compound & symmetry & functional & incompressibility [GPa] \\
\hline
Mo6W5Ta & Immm, no. 71 & r2SCAN & 288 \\
Ni4SmSi & Cmmm, no. 65 & r2SCAN & 164 \\
GaCoY4 & C2/c, no. 15 & r2SCAN & 48 \\
Mn5Ta4Ti & P4/mmm, no. 123 & r2SCAN & 232 \\
Hf4TiN5 & I4/m & r2SCAN & 271 \\
LiAs3O8 & P21/c, no. 14 & r2SCAN+rVV10 & 187 \\
Au2LaGe2 & I4/mmm, no. 139 & r2SCAN & 100 \\
NiV2O6 & C2/c & r2SCAN+U & 71 \\